Calculated properties

1. monoclinic zinc tungstate: DFT-PBEsol unit cell volume 131.6 Å³, number of formula units Z 2
2. LaY2Si6 (R-3m): DFT (r2SCAN) conventional cell volume (hexagonal axes) 540.1 Å³, number of formula units Z 3
3. rhombohedral Pt3Se4S2 (R3): PBE+D3(BJ) unit cell volume (hexagonal axes, Z = 3) 510.0 Å³, volume per atom 18.89 Å³
4. monoclinic ZrTiB (Cm): DFT-PBEsol cell volume 175.4 Å³, number of atoms in the cell 12
5. orthorhombic LuInO3 (Cmc21): r²SCAN+D3(BJ) unit-cell volume (20 atoms) 266.5 Å³, volume per atom 13.33 Å³
6. tetragonal LiAlGeS4 (I-4): r²SCAN+rVV10 unit cell volume 294.0 Å³, number of atoms in the cell 14, volume per atom 21.00 Å³
7. cubic MgLa2Al (Fm-3m): DFT-PBEsol unit-cell volume (16 atoms) 444.5 Å³
8. SrLi2SiTe4 (P-421m): DFT-PBEsol cell volume 495.3 Å³, number of formula units Z 2
9. tetragonal AgCd2AlTe4 (I-42m): PET-MAD-S 1.6+D3(BJ) (machine-learned potential) conventional cell volume 516.1 Å³, number of formula units Z 2
10. monoclinic ScGa3O6 (Cm): GFN1-xTB (tight binding) volume of the unit cell (20 atoms) 215.3 Å³
11. In3Ga2N4As (R3m): WC unit cell volume (hexagonal axes) 489.4 Å³, number of formula units Z 3
12. In6Al2Sb3As5 (R3m): SOGGA unit cell volume (hexagonal axes) 1387 Å³, number of atoms in the cell 48
13. titanium nitride (TiN): AM05 cell volume V (Z = 4) 74.81 Å³
14. rhombohedral SrCaF2 (R-3m): hybrid DFT (HSE06) unit cell volume (hexagonal axes, 12 atoms) 280.1 Å³
15. Ca2MnO3 (P-3m1): r²SCAN+U conventional cell volume (Z = 1) 76.62 Å³
16. tetragonal In2Au4AsBi (I4/mmm): DFT (r2SCAN) unit cell volume (16 atoms) 364.2 Å³